HSE06+SOC predicts that hole transport in AgIn₂AsS₂ (I4̄m2) has a Seebeck coefficient at 300 K (doping 1e+18 per cm³) of 496 μV/K, a Seebeck coefficient at 300 K (doping 1e+19 per cm³) of 307 μV/K, a Seebeck coefficient at 300 K (doping 1e+20 per cm³) of 144 μV/K and a Seebeck coefficient at 300 K (doping 1e+21 per cm³) of 49 μV/K. r2SCAN+SOC predicts that electron carriers in NaNbS₂ (P6₃/mmc) (remark: The undoped crystal's own electrons and holes change the coefficient by 10 μV/K or more up to 10¹⁹ per cm³ at 900 K, and the second set's often at heavier doping and lower temperature too. Those values hang on the gap, and on giving electrons and holes the same relaxation time. r2SCAN usually makes a gap too narrow. HSE06 gives these bands a gap of 1.12 eV) has a Seebeck coefficient at 300 K (doping 1e+18 per cm³) of -592 μV/K, a Seebeck coefficient at 300 K (doping 1e+19 per cm³) of -395 μV/K and a Seebeck coefficient at 300 K (doping 1e+20 per cm³) of -209 μV/K. HSE06+SOC gives holes in BaCa2S3 (P-3m1) a Seebeck coefficient at 300 K (doping 1e+18 per cm³) of 478 μV/K, a Seebeck coefficient at 300 K (doping 1e+19 per cm³) of 288 μV/K and a Seebeck coefficient at 300 K (doping 1e+20 per cm³) of 142 μV/K. HSE06+SOC gives hole transport in Na₃VO₃S (R3c) (remark: The holes are so heavy that they may hop rather than move in bands, which the calculation assumes) a Seebeck coefficient at 300 K (doping 1e+18 per cm³) of 769 μV/K, a Seebeck coefficient at 300 K (doping 1e+19 per cm³) of 571 μV/K, a Seebeck coefficient at 300 K (doping 1e+20 per cm³) of 374 μV/K and a Seebeck coefficient at 300 K (doping 1e+21 per cm³) of 185 μV/K. r2SCAN+SOC predicts that hole transport in Ge(SO₃)₂ (P2₁/c) (remark: The holes are so heavy that they may hop rather than move in bands, which the calculation assumes) has a Seebeck coefficient at 300 K (doping 1e+18 per cm³) of 812 μV/K, a Seebeck coefficient at 300 K (doping 1e+19 per cm³) of 613 μV/K, a Seebeck coefficient at 300 K (doping 1e+20 per cm³) of 415 μV/K and a Seebeck coefficient at 300 K (doping 1e+21 per cm³) of 218 μV/K. r2SCAN+SOC gives hole transport in anatase HfO₂ a Seebeck coefficient at 300 K (doping 1e+18 per cm³) of 704 μV/K, a Seebeck coefficient at 300 K (doping 1e+19 per cm³) of 507 μV/K, a Seebeck coefficient at 300 K (doping 1e+20 per cm³) of 317 μV/K and a Seebeck coefficient at 300 K (doping 1e+21 per cm³) of 165 μV/K. HSE06+SOC predicts that hole transport in BeP₂ (P4₁2₁2) has a Seebeck coefficient at 300 K (doping 1e+18 per cm³) of 531 μV/K, a Seebeck coefficient at 300 K (doping 1e+19 per cm³) of 334 μV/K, a Seebeck coefficient at 300 K (doping 1e+20 per cm³) of 151 μV/K and a Seebeck coefficient at 300 K (doping 1e+21 per cm³) of 47 μV/K. r2SCAN+SOC gives electron carriers in AgVTeO₆ (P3̄1c) (remark: The undoped crystal's own electrons and holes change the coefficient by 10 μV/K or more up to 10¹⁹ per cm³ at 300 K, up to 10²⁰ at 600 K and up to 10²⁰ at 900 K, and the second set's often at heavier doping and lower temperature too. Those values hang on the gap, and on giving electrons and holes the same relaxation time. r2SCAN usually makes a gap too narrow. HSE06 gives these bands a gap of 1.08 eV) a Seebeck coefficient at 300 K (doping 1e+18 per cm³) of -101 μV/K, a Seebeck coefficient at 300 K (doping 1e+19 per cm³) of -259 μV/K, a Seebeck coefficient at 300 K (doping 1e+20 per cm³) of -159 μV/K and a Seebeck coefficient at 300 K (doping 1e+21 per cm³) of -38 μV/K. r2SCAN+SOC gives electron carriers in SrIn₂P₂ (R3̄m) (remark: The undoped crystal's own electrons and holes change the coefficient by 10 μV/K or more up to 10¹⁸ per cm³ at 900 K, and the second set's often at heavier doping and lower temperature too. Those values hang on the gap, and on giving electrons and holes the same relaxation time. r2SCAN usually makes a gap too narrow. HSE06 gives these bands a gap of 0.95 eV) a Seebeck coefficient at 300 K (doping 1e+18 per cm³) of -216 μV/K, a Seebeck coefficient at 300 K (doping 1e+19 per cm³) of -79 μV/K, a Seebeck coefficient at 300 K (doping 1e+20 per cm³) of -120 μV/K and a Seebeck coefficient at 300 K (doping 1e+21 per cm³) of -60 μV/K. r2SCAN+SOC predicts that holes in CaCuScSe3 (P21/m) (remark: The undoped crystal's own electrons and holes change the coefficient by 10 μV/K or more up to 10¹⁸ per cm³ at 600 K and up to 10¹⁹ at 900 K, and the second set's often at heavier doping and lower temperature too. Those values, of which some even have their sign reversed, hang on the gap, and on giving electrons and holes the same relaxation time. r2SCAN usually makes a gap too narrow. HSE06 gives these bands a gap of 1.21 eV) has a Seebeck coefficient at 300 K (doping 1e+18 per cm³) of 571 μV/K, a Seebeck coefficient at 300 K (doping 1e+19 per cm³) of 374 μV/K, a Seebeck coefficient at 300 K (doping 1e+20 per cm³) of 188 μV/K and a Seebeck coefficient at 300 K (doping 1e+21 per cm³) of 24 μV/K.